With r2SCAN+rVV10, we obtain for Ca3In2Cl8 in C2/m a net moment of 0.00 μB/formula unit.

With r2SCAN+U, we obtain for NiRuCl6 in P312 a net moment of 0.00 μB/formula unit.

Calculations on Ag3Au2In in Pmmm with DFT-r2SCAN yield a net moment of 0.00 μB/formula unit.

With r2SCAN+U, we obtain for Li2FeBr4 in Cmmm a net moment of 0.00 μB/formula unit.

With DFT-HSE06, we obtain for RaIrPtO6 in P312 (remark: another spin order may be lower) a net moment of 3.00 μB/formula unit.

With v2-sregTM, we obtain for Co4RhNiAl6 in Imm2 (remark: another spin order may be lower) a net moment of 1.69 μB/formula unit.

With DFT-r2SCAN, we obtain for Ag5Ge in R32 a net moment of 0.00 μB/formula unit.

Calculations on Lu4Hf3O12 in R3 with DFT-r2SCAN yield a net moment of 0.00 μB/formula unit.

With revPBE+D3, we obtain for GdAl2 in Fd-3m a net moment of 7.40 μB/formula unit.

Calculations on HeHg2SbF6 in P-1 with r2SCAN+rVV10 yield a net moment of 0.00 μB/formula unit.

Calculations on Cs2RhF4Cl2 in I4/mmm with DFT-r2SCAN yield a net moment of 1.00 μB/formula unit.

Calculations on AgAuPS3 in C2 with r2SCAN+D4 yield a net moment of 0.00 μB/formula unit.

With DFT-r2SCAN, we obtain for ZrFeIr in Imma a net moment of 0.00 μB/formula unit.

Calculations on MnPd in Pm-3m with HSE06+D3 (remark: in its own antiferromagnetic order) yield a net moment of 0.00 μB/formula unit.

Calculations on RbMnScF6 in Ima2 with DFT-r2SCAN yield a net moment of 0.00 μB/formula unit.

Calculations on NaSn2(AsO4)3 in R-3 with r2SCAN+rVV10 yield a net moment of 0.00 μB/formula unit.

With r2SCAN+rVV10, we obtain for Rh2OS2 in P21/m a net moment of 0.00 μB/formula unit.

Calculations on MnFe2Co in I4/mmm with PBEsol+SOC (remark: doubtful: the run may have ended in a false, metastable or unconverged electronic or spin state) yield a net moment of 1.83 μB/formula unit.

Calculations on Ti7O13 in P-1 with r2SCAN+U (remark: the magnetic order is undecided) yield a net moment of 1.0 μB/formula unit.

With DFT-r2SCAN, we obtain for Zr3TaCr8 in R3m a net moment of 0.00 μB/formula unit.

With DFT-r2SCAN, we obtain for NaCaPt4 in F-43m a net moment of 0.00 μB/formula unit.

Calculations on ScHfSi in P4/nmm with DFT-r2SCAN yield a net moment of 0.00 μB/formula unit.

With SOGGA, we obtain for Gd2B in R-3m (remark: another spin order may be lower) a net moment of 15.41 μB/formula unit.

With DFT-r2SCAN, we obtain for Ni2Pt3 in I4/mmm a net moment of 3.0 μB/formula unit.

Calculations on K2NaCuGe4 in Pmmn with DFT-PBE yield a net moment of 0.00 μB/formula unit.

Calculations on In3AlO6 in R3 with DFT-r2SCAN yield a net moment of 0.00 μB/formula unit.

With r2SCAN+U, we obtain for Sr2MnMoO6 in P21/c a net moment of 0.00 μB/formula unit.

Calculations on K2NiS2O6 in R-3m with DFT-r2SCAN yield a net moment of 0.00 μB/formula unit.

With DFT-HSE06, we obtain for Sr4Sb2Te in I-42d a net moment of 0.00 μB/formula unit.

With DFT-r2SCAN, we obtain for KSmTe2 in R-3m (remark: other calculations of this phase find no net moment) a net moment of 5.00 μB/formula unit.

Calculations on κ-Hf9Mo4P with DFT-r2SCAN yield a net moment of 0.00 μB/formula unit.

Calculations on Co4IrPd4 in I4/mmm with DFT-r2SCAN yield a net moment of 10.29 μB/formula unit.